DFT results

compound  space group  method  result
Cu3Al3N2F6  P-4m2, No. 115  DFT-PBE  cell volume 152.0 Å³; number of atoms in the cell 14; volume per atom 10.86 Å³
silane  P21/c, No. 14  DFT-r2SCAN  cell volume 276.6 Å³; number of atoms in the cell 20